Simulation summary

* fresnoite-type V3Cs2O8: r2SCAN+DMFT at 600 K DMFT magnetic-ion character of the band-edge states (lesser of the two edge values, 0 if there is no gap or a broad band defines it) 13 %
* LaY2Pt4 in Immm: r2SCAN meta-GGA colour parameter L* 73, colour parameter a* -1, CIE 1976 b* coordinate -5, CIELAB chroma 5
* Ni14FeGe in Amm2: r2SCAN + SOC spin-only magnetisation 0.83 T
* Zn3Mn3B in Fd-3m: r2SCAN meta-GGA magnetization M 1.40 Bohr magnetons per atom